DFT results

r²SCAN+U predicts that Cr₃F₇ (P1̄) has a volume of the unit cell (10 atoms) of 128.8 Å³.
r²SCAN+D3(BJ) gives Al₄Ga₄Se₇S (P3m1) a volume of the conventional unit cell (16 atoms) of 389.3 Å³.